| Formula | Symmetry | Method | Result |
|---|---|---|---|
| K3MoF6 | Fm-3m | DFT-HSE06 | electronic dielectric constant 1.98; n 1.41; birefringence 0.000; reflectance in the transparent region below the gap 0.029; α_el 10.8 Å³ per formula unit |
| Sr2NH | R-3m | r²SCANh | electronic dielectric constant 4.74; lowest zone-center optical phonon frequency 108 cm-1; ω_max(Γ) with LO–TO splitting 855 cm-1 |
| SrCaGe | Pnma | DFT-r2SCAN | electronic dielectric constant 12.4; ionic dielectric constant 12.0; n 3.52; birefringence 0.058; reflectance in the transparent region below the gap 0.311; α_el 17.3 Å³ per formula unit |
| LiY3Si2O8F2 | C2/c | DFT-r2SCAN | electronic dielectric constant 3.10; ionic dielectric constant 9.22; n 1.76; birefringence 0.037; reflectance in the transparent region below the gap 0.076; α_el 18.5 Å³ per formula unit |
| OsO3F2 | P21/c | DFT-HSE06 | electronic dielectric constant 3.10; n 1.76; birefringence 0.135; reflectance in the transparent region below the gap 0.076; α_el 7.49 Å³ per formula unit |
| SrAg2NiF6 | P21/c | r²SCAN+U and HSE06 | electronic dielectric constant 2.52; ionic dielectric constant 5.96; n 1.59; birefringence 0.012; reflectance in the transparent region below the gap 0.052; α_el 11.6 Å³ per formula unit |
| K3PtH5 | P4/mbm | DFT-r2SCAN | electronic dielectric constant 3.01; ionic dielectric constant 5.14; n 1.73; birefringence 0.038; reflectance in the transparent region below the gap 0.072; α_el 14.8 Å³ per formula unit |
| LaMoO4 | Cmcm, no. 63 | DFT-HSE06 | electronic dielectric constant 4.19; n 2.05; birefringence 0.189; reflectance in the transparent region below the gap 0.118; α_el 11.3 Å³ per formula unit |
| GaSeF | Pnnm | DFT-HSE06 | electronic dielectric constant 4.46; n 2.11; birefringence 0.452; reflectance in the transparent region below the gap 0.128; α_el 7.34 Å³ per formula unit |
| BaSrZnO3 | Cmcm, no. 63 | DFT-HSE06 | electronic dielectric constant 3.41; n 1.85; birefringence 0.100; reflectance in the transparent region below the gap 0.088; α_el 11.3 Å³ per formula unit |